crystal, space group, functional, imaginary dielectric function ε_2 (interband only) at 0.5 eV, imaginary dielectric function ε_2 (interband only) at 0.75 eV, imaginary dielectric function ε_2 (interband only) at 1 eV, imaginary dielectric function ε_2 (interband only) at 1.25 eV, imaginary dielectric function ε_2 (interband only) at 1.5 eV, imaginary dielectric function ε_2 (interband only) at 2 eV
Y3Pd3Al, Cmcm, DFT (r2SCAN), 100, 76, 42, 27, 21, 12